First-principles data

Q: What does r2SCAN meta-GGA give for CaPd2Si2 [P4/nmm]?
A: The mean Bader atomic volume of calcium is 13.2 Å³, the mean Bader atomic volume of palladium is 21.2 Å³ and the mean Bader atomic volume of silicon is 15.8 Å³.

Task: estimate the r2SCAN meta-GGA result for CaTmCuSe3 [Cmcm] (remark: 4f levels left out).
Answer: E_hull 0.0 meV/atom and ρ_calc 6.21 g/cm^3

Task: estimate the r2SCAN meta-GGA result for Zr2O(AsO4)2 [C2/m] (for T = 600 K).
Answer: lattice thermal conductivity along the a axis 1.5 W/(m K), κL,b 2.6 W/(m K) and c-axis phonon thermal conductivity kph 1.8 W/(m K)

Task: estimate the r2SCAN meta-GGA result for Pd2AuSi4 [R-3m].
Answer: theoretical E_gap 0.00 eV

Q: What does r2SCAN meta-GGA give for Sn6Se5Te [P-3m1]?
A: The cell volume per atom is 27.9 Å³/atom.

Q: What does PET-OMat-S (machine-learned potential) give for ZrSi2CGe2 [Imm2]?
A: The minimum optical phonon frequency ω_min at the Γ point (imaginary modes negative) is 63.96 cm^-1.

Q: What does r2SCAN meta-GGA give for Bi4MgO8 [P1]?
A: The refractive index with the optical electric field at polar angle 80° from the z-axis and azimuthal angle 30° from the x-axis is 2.305, the refractive index with the optical electric field at polar angle 80° from the z-axis and azimuthal angle −62° from the x-axis is 2.418 and the refractive index with the optical electric field at polar angle 14° from the z-axis and azimuthal angle 165° from the x-axis is 2.569.

Task: estimate the r²SCAN + SOC result for electrons in BaLa2Ti3O10 [Cmcm].
Answer: maximum S²σ/τ at room temperature 4.1 ×10¹⁰ W/(m K² s), maximum S²σ/τ at 600 K 8.4 ×10¹⁰ W/(m K² s) and maximum S²σ/τ at 900 K 14 ×10¹⁰ W/(m K² s)

Task: estimate the r2SCAN meta-GGA result for LaFe3Ga2 [P6/mmm].
Answer: DOS at EF 0.70 per eV per atom

Task: estimate the r²SCAN+U result for TiO2 (titanium dioxide) [P-3m1].
Answer: theoretical lowest direct bandgap 3.40 eV
Measurements on TiO2 (anatase, I41/amd) find a smallest direct gap of 3.5 eV.

Q: What does r2SCAN meta-GGA give for Na2DyHoS4 [P2/m] (remark: 4f levels left out)?
A: The E_hull is 0.0 meV/atom and the ρ_calc is 4.64 g/cm^3.

Q: What does r2SCAN meta-GGA give for MgNiGe3O8 [R-3m]?
A: The ρ_calc is 5.08 g/cm^3, the formation energy with respect to competing phases is 112 meV/atom and the cohesive energy (E_coh) is 4.96 eV atom⁻¹.

Task: estimate the r2SCAN meta-GGA result for Mg3Ta2O8 [C2/c].
Answer: ε(0) 11.2

Q: What does MACE-MPA-0 (machine-learned potential) give for Hf6Ga2B [P4/mmm] (remark: without LO-TO splitting)?
A: The highest Γ-point phonon frequency is 491 cm^-1.

Task: estimate the r²SCAN+rVV10 result for TaB2(0001)/Os(0001).
Answer: work of interfacial separation 6.28 J/m^2, shortest interfacial contact distance 2.56 Å and work function difference (film minus the substrate) -0.56 eV

Q: What does r²SCAN+DMFT at 600 K with a fixed double counting give for Nb6Mn6Ge4BSb [P-62m] (double counting: fixed, bands: r2scan, kelvin: 600)?
A: The percentage of magnetic-ion-derived states at the poorer edge of the DMFT gap Eg, reported as 0 if Eg is zero or set by a wide band is 0.00 %.